First-principles data

With r2SCAN meta-GGA, we obtain for ordered Ge0.5Si0.5O2 (#65) a unit cell volume (12 atoms) of 102.3 Å³. With LAK, we obtain for Hg3Cu (#221) a unit cell volume (Z = 1) of 104.1 Å³. Calculations on AgPt3Ca4 (#166) with GGA-PBEsol yield a unit-cell volume (hexagonal axes, 24 atoms) of 504.5 Å³. With PET-MAD-S 1.6+D3(BJ) (machine-learned potential), we obtain for CCl3F3Ge (#12) a volume of the conventional unit cell of 685.9 Å³ and a number of formula units Z of 4. Calculations on RbB2C6 (Amm2) with GGA-PBE yield a unit cell volume (18 atoms) of 267.3 Å³. With r2SCAN+rVV10, we obtain for ZnNi2La2 (#71) a unit cell volume of 199.9 Å³, a number of formula units Z of 2 and a volume per atom of 19.99 Å³. Calculations on W2O11P2 (#11) with r2SCAN meta-GGA yield a unit cell volume of 771.6 Å³, a number of atoms in the cell of 60 and a volume per atom of 12.86 Å³. Calculations on LiAuCs4As2 (#12) with PBEsol+D3(BJ) yield a volume of the conventional unit cell (Z = 2) of 508.5 Å³. With r2SCAN+U, we obtain for VNpKBr6 (#163) a volume of the unit cell (Z = 2) of 641.2 Å³. With GGA-PBEsol, we obtain for GaIn2Y2N5 (#166) a cell volume V (hexagonal axes) of 377.8 Å³ and a number of formula units Z of 3. Calculations on AlBaBr6 (#225) with AM05 yield a unit cell volume (32 atoms) of 1410 Å³. Calculations on Rh2FeSb (#139) with HSE06 hybrid DFT yield a unit-cell volume of 119.2 Å³ and a number of formula units Z of 2. With SevenNet-l3i5+D3(BJ) (machine-learned potential), we obtain for PdSr2H4 (#139) a unit cell volume of 200.1 Å³, a number of atoms in the cell of 14 and a volume per atom of 14.30 Å³. Calculations on GaAlP2 (#8) with PET-MAD-S 1.6 (machine-learned potential) yield a conventional cell volume of 489.1 Å³ and a number of formula units Z of 6. Calculations on Cr2CdS4 thiospinel with r2SCAN meta-GGA yield a unit cell volume of 1090 Å³ and a number of formula units Z of 8. Calculations on AgSmLa2 (#139) with GGA-PBEsol (remark: not the ground state) yield a unit cell volume (16 atoms) of 478.2 Å³ and a volume per atom of 29.89 Å³.